Computed values

DFT (r2SCAN) run on RbHClF [Pmn2_1] finished: max. k_t² = 9.2 %, largest e_33 over all crystal orientations = 0.26 C/m², hydrostatic piezoelectric coefficient d_h = 14.7 pC/N
DFT (r2SCAN) run on NaNO3 [R32] finished: max. k_t² = 1.8 %, largest e_33 over all crystal orientations = 0.22 C/m²
DFT (r2SCAN) run on Na3Sm2(BO3)3 [Ama2] finished: max. k_t² = 4.3 %, piezoelectric charge coefficient d_33 along the direction of its maximum = 13.3 pC/N, largest e_33 over all crystal orientations = 1.03 C/m², maximum effective transverse piezoelectric coefficient e31,f = 1.18 C/m², maximum longitudinal piezoelectric voltage coefficient = 80.8 mV m/N, (e31,f²/ε)_max = 8.8 GPa
DFT (r2SCAN) run on Na2TiSi4O11 [I4] finished: max. k_t² = 4.5 %, piezoelectric charge coefficient d_33 along the direction of its maximum = 4.6 pC/N, largest e_33 over all crystal orientations = 0.61 C/m², maximum effective transverse piezoelectric coefficient e31,f = 0.20 C/m², maximum longitudinal piezoelectric voltage coefficient = 75.0 mV m/N, (e31,f²/ε)_max = 0.7 GPa
DFT (r2SCAN) run on MoO3 [P31m] finished: max. k_t² = 53.2 %, piezoelectric charge coefficient d_33 along the direction of its maximum = 45.4 pC/N, largest e_33 over all crystal orientations = 2.87 C/m², maximum effective transverse piezoelectric coefficient e31,f = 4.29 C/m², maximum longitudinal piezoelectric voltage coefficient = 212.7 mV m/N, (e31,f²/ε)_max = 83.7 GPa
DFT (r2SCAN) run on wurtzite CdTe [P6_3mc] finished: max. k_t² = 0.1 %, piezoelectric charge coefficient d_33 along the direction of its maximum = 2.0 pC/N, largest e_33 over all crystal orientations = 0.07 C/m², maximum effective transverse piezoelectric coefficient e31,f = 0.10 C/m², maximum longitudinal piezoelectric voltage coefficient = 22.3 mV m/N, (e31,f²/ε)_max = 0.1 GPa
DFT (r2SCAN) run on LiBO2 [Pca2_1] finished: max. k_t² = 3.3 %, piezoelectric charge coefficient d_33 along the direction of its maximum = 3.5 pC/N, largest e_33 over all crystal orientations = 0.43 C/m², maximum effective transverse piezoelectric coefficient e31,f = 0.86 C/m², maximum longitudinal piezoelectric voltage coefficient = 70.0 mV m/N, (e31,f²/ε)_max = 13.4 GPa